{"formula": "La2YScO6", "sg": "P-6m2", "xc": "r2SCAN", "unit cell volume [Å³]": 196.8, "number of atoms in the cell": 10}